Simulation summary

We ran GGA-PBEsol on Sr<sub>4</sub>Al<sub>2</sub>Ge<sub>2</sub>AsP [Pm] and found that its volume of the unit cell is 282.2 Å³, its number of formula units Z is 1 and its volume per atom is 28.22 Å³.
We ran r²SCAN on Hf<sub>3</sub>Zr<sub>3</sub>MnBi<sub>2</sub> [P-62m] and found that its volume of the unit cell is 200.1 Å³ and its number of formula units Z is 1.
When WHf<sub>3</sub>S<sub>4</sub>Se<sub>4</sub> [R3m] is calculated with r²SCAN, the volume of the unit cell (hexagonal axes, 36 atoms) is 829.9 Å³.
We ran r²SCAN on Ca<sub>2</sub>Ru<sub>3</sub>O<sub>8</sub> [C2/m] and found that its volume of the unit cell (Z = 2) is 321.5 Å³.
We ran PET-OMAD-S (machine-learned potential) on Na<sub>3</sub>BiSe<sub>3</sub> [P2<sub>1</sub>3] and found that its volume of the unit cell is 694.6 Å³, its number of atoms in the cell is 28 and its volume per atom is 24.81 Å³.
When NaBiS<sub>2</sub> [R-3m] is calculated with PBE+D3(BJ), the volume of the unit cell (hexagonal axes, Z = 3) is 282.8 Å³ and the volume per atom is 23.56 Å³.
When Co5Ti6 [Immm] is calculated with r2SCAN+rVV10, the volume of the unit cell is 296.8 Å³, the number of formula units Z is 2 and the volume per atom is 13.49 Å³.
When KGeF<sub>3</sub> [R-3m] is calculated with r2SCAN+rVV10, the volume of the unit cell (hexagonal axes) is 531.9 Å³ and the number of atoms in the cell is 30.
We ran r²SCAN on K<sub>3</sub>NaO(NO<sub>2</sub>)<sub>2</sub> [Immm] and found that its volume of the unit cell is 393.6 Å³, its number of atoms in the cell is 22 and its volume per atom is 17.89 Å³.
We ran r²SCAN on Ni<sub>6</sub>AlSi [P4/mmm] and found that its volume of the unit cell (Z = 1) is 85.44 Å³ and its volume per atom is 10.68 Å³.
When Na<sub>2</sub>AuBi [P6<sub>3</sub>/mmc] is calculated with r²SCAN, the volume of the unit cell (Z = 2) is 212.5 Å³ and the volume per atom is 26.56 Å³.
We ran r2SCAN+rVV10+SOC on In<sub>4</sub>NP<sub>2</sub>As [Pmm2] and found that its volume of the unit cell (Z = 1) is 185.1 Å³.
When Zr<sub>5</sub>NbC<sub>5</sub> [C2/m] is calculated with r²SCAN, the volume of the unit cell (Z = 2) is 304.3 Å³ and the volume per atom is 13.83 Å³.
We ran r²SCAN on NaSr<sub>2</sub>Ni<sub>2</sub>N<sub>3</sub> [I4/mmm] and found that its volume of the unit cell (16 atoms) is 274.6 Å³.
We ran r²SCAN on Sn<sub>2</sub>CSi [P-4m2] and found that its volume of the unit cell is 85.33 Å³ and its number of atoms in the cell is 4.
We ran GGA-PBE on B<sub>2</sub>NP [R3m] and found that its volume of the unit cell (hexagonal axes, 12 atoms) is 106.4 Å³.
When Cs<sub>2</sub>PbCl<sub>6</sub> [Fm-3m] is calculated with r2SCAN+rVV10, the volume of the unit cell is 1113 Å³, the number of atoms in the cell is 36 and the volume per atom is 30.92 Å³.
We ran r²SCAN on Cs<sub>2</sub>C<sub>2</sub> [P-62m] and found that its volume of the unit cell (Z = 3) is 383.0 Å³.
When Ba<sub>4</sub>GeP<sub>4</sub> [P-43n] is calculated with r²SCAN, the volume of the unit cell is 2280 Å³ and the number of formula units Z is 8.
When Ag<sub>2</sub>GaSnS<sub>4</sub> [I-4] is calculated with r²SCAN, the volume of the unit cell is 383.4 Å³, the number of formula units Z is 2 and the volume per atom is 23.96 Å³.
When Mg<sub>4</sub>PdAl [I422] is calculated with GGA-PBEsol, the volume of the unit cell (Z = 2) is 233.0 Å³ and the volume per atom is 19.42 Å³.
We ran GGA-PBEsol on NbW<sub>2</sub>Mo [P2/m] and found that its volume of the unit cell (4 atoms) is 63.93 Å³.
When HfZrGeSe<sub>6</sub> [P3m1] is calculated with GGA-PBEsol, the volume of the unit cell is 192.3 Å³ and the number of atoms in the cell is 9.
We ran EAM (force field) on Co<sub>3</sub>Al<sub>2</sub>Fe [P-3m1] and found that its volume of the unit cell is 74.43 Å³ and its number of formula units Z is 1.
We ran GGA-PBEsol on PbZn2O3 [Immm] and found that its volume of the unit cell (Z = 2) is 149.6 Å³ and its volume per atom is 12.46 Å³.
We ran PBE+U on Rb<sub>6</sub>FeO<sub>4</sub> [P6<sub>3</sub>mc] and found that its volume of the unit cell (Z = 2) is 572.4 Å³ and its volume per atom is 26.02 Å³.
When alpha-ZrSi [Pnma] is calculated with r2SCAN+SOC, the volume of the unit cell (Z = 4) is 141.3 Å³.
We ran r²SCAN on Rb<sub>8</sub>Au<sub>2</sub>O [Cmmm] and found that its volume of the unit cell (Z = 2) is 1140 Å³.
When AlB2-type MnB<sub>2</sub> is calculated with vdW-DF-cx, the volume of the unit cell (3 atoms) is 22.65 Å³.
We ran PBE+D3(BJ) on Ga<sub>4</sub>Te<sub>3</sub>Se [P3m1] and found that its volume of the unit cell is 229.0 Å³ and its number of formula units Z is 1.
We ran r²SCAN on ZnAl2Te4 [Pmn21] and found that its volume of the unit cell is 436.4 Å³, its number of atoms in the cell is 14 and its volume per atom is 31.17 Å³.
We ran r²SCAN on Zr<sub>4</sub>InGe<sub>7</sub> [Pmm2] and found that its volume of the unit cell (12 atoms) is 227.6 Å³.